Computed values

Task: estimate the r2SCAN+D3(BJ) result for GaTe [R-3m].
Answer: cell parameter a 4.084 Å, cell length c 25.30 Å, density ρ 5.380 g/cm³, average nearest-neighbor distance 2.541 Å, shortest center-to-vertex distance in the Te coordination polyhedron 2.666 Å and longest center-to-vertex distance in the Te coordination polyhedron 2.666 Å
Experiment gives GaTe (monoclinic, C2/m) a density of 5.44 g/cm³.

Q: What does r2SCAN with HSE06 band edges give for Cr3Ga on ZnTe(001) (remark: this method failed its lab check)?
A: The n-type Schottky barrier height is 1.28 eV and the p-type Schottky barrier height is 0.68 eV.

Q: What does DFT-HSE06 give for BaSr2Mg [P4mm]?
A: The theoretical bandgap energy is 0.00 eV.

Task: estimate the DFT-r2SCAN result for a self-trapped hole in Ca2Ge7O16 [P-4b2].
Answer: trapping energy 0.89 eV, energy level above the valence band maximum 2.21 eV, lattice distortion energy 1.32 eV and activation energy for hopping 0.29 eV

Task: estimate the r2SCAN+rVV10 shifted to the HSE06 gap result for hexagonal Na6MoAs4 [P63mc].
Answer: n⊥c (λ = 589 nm) 2.65 and index of refraction for c-polarized light (589 nm) 2.33

Task: estimate the r2SCAN+rVV10 result for tetragonal BaMg2Bi2 [I4/mmm].
Answer: bulk modulus 36 GPa

Q: What does r2SCAN+U give for monoclinic TiVO4 [C2/m] (remark: the magnetic order is undecided)?
A: The maximum local magnetic moment is 0.72 Bohr magnetons, the magnetisation μ0M is 0.17 T and the E(lowest non-FM order) − E(FM) is 0.0 meV per magnetic atom.

Task: estimate the DFT-r2SCAN result for hexagonal CePtIn [P-62m].
Answer: single-axis rms displacement u_rms (Ce, 298 K) 0.088 Å, single-axis rms displacement u_rms (Pt, 298 K) 0.095 Å and single-axis rms displacement u_rms (In, 298 K) 0.090 Å